- YIr2Al9 (space group I41/amd): r²SCAN (remark: metallic, and in good metals electrons carry most of the heat) bulk over shear modulus 2.39, longitudinal sound speed 5.71 km/s, transverse sound speed 2.96 km/s, mean sound speed 3.31 km/s, Debye temperature 389 K, minimum lattice thermal conductivity 1.0 W/(m K)
- AlTe (space group P63/mmc): LDA volume 23.9 Å³ per atom